Computed values

rev-vdW-DF2 run on BaPb2As2 (R-3m, rhombohedral) finished: unit cell volume (hexagonal axes) = 481.6 Å³, number of atoms in the cell = 15
DFT-r2SCAN run on Fr2Pd3Se4 (Fmmm) finished: conventional cell volume (Z = 4) = 1100 Å³
SevenNet-0 (machine-learned potential) run on W6NiGa (Pm-3, cubic) finished: volume of the unit cell (Z = 1) = 122.7 Å³
DFT-PBEsol run on Sn5S2SeTe2 (C2/m) finished: cell volume V = 539.4 Å³, number of atoms in the cell = 20
DFT (LDA) run on Fe3Pt2Ni5 (P4/mmm) finished: cell volume (10 atoms) = 113.6 Å³, volume per atom = 11.36 Å³
DFT-r2SCAN run on SrPt3In2 (P6/mmm, hexagonal) finished: volume of the conventional unit cell (6 atoms) = 125.6 Å³
SevenNet-l3i5 (machine-learned potential) run on Ti4Mo2CoNi (I4/mmm) finished: unit cell volume (Z = 2) = 232.5 Å³
DFT-PBEsol run on MgZnSnSe4 (I-4, tetragonal) finished: unit-cell volume (Z = 2) = 370.3 Å³, volume per atom = 26.45 Å³
r²SCAN+rVV10 run on C10H9FN2O4 (P-1, triclinic) finished: cell volume = 455.5 Å³, number of formula units Z = 2
r²SCAN+U run on Li7W5O16 (P-1, triclinic) finished: volume of the unit cell (Z = 1) = 309.4 Å³, volume per atom = 11.05 Å³
rVV10 run on Na2Bi2O2SSe (P4mm, tetragonal) finished: unit cell volume = 158.6 Å³, number of atoms in the cell = 8
BEEF-vdW run on VNiSi (Imma, orthorhombic) finished: unit-cell volume (12 atoms) = 143.1 Å³
r²SCAN+U run on V2SiO6 (Pnma, orthorhombic) finished: cell volume V = 379.1 Å³, number of atoms in the cell = 36, volume per atom = 10.53 Å³
DFT-HSE06 run on SrLiCuO2 (P-4m2) finished: conventional cell volume = 285.8 Å³, number of formula units Z = 4
DFT-r2SCAN run on MgGeNAs (P3m1) finished: unit cell volume (Z = 1) = 71.79 Å³
DFT-r2SCAN run on PtIr (Pmmn, orthorhombic) finished: volume of the unit cell = 59.21 Å³, number of formula units Z = 2
MS-PBEl run on TiGeO4 (I-4m2, tetragonal) finished: volume of the conventional unit cell = 135.0 Å³, number of formula units Z = 2
rSCAN run on zinc-blende Si0.5Ge0.5 finished: unit cell volume (8 atoms) = 171.2 Å³
SG4 run on Hf2Sn (Cmmm, orthorhombic) finished: volume of the unit cell = 251.9 Å³, number of atoms in the cell = 12
DFT-PBEsol run on wurtzite MgTe (P63mc) finished: volume of the conventional unit cell (Z = 2) = 133.6 Å³
PET-OMAD-S (machine-learned potential) run on Ag12In3Au (Im-3m) finished: cell volume = 558.0 Å³, number of formula units Z = 2
DFT-r2SCAN run on PtIn (P6_3/mmc, hexagonal) finished: cell volume (4 atoms) = 81.32 Å³
DFT-PBEsol run on Li6PtPb2 (P-62m, hexagonal) finished: unit cell volume = 161.7 Å³, number of atoms in the cell = 9
r²SCAN+rVV10 run on Ca3Cu4Ge4 (Immm, orthorhombic) finished: unit cell volume = 391.6 Å³, number of atoms in the cell = 22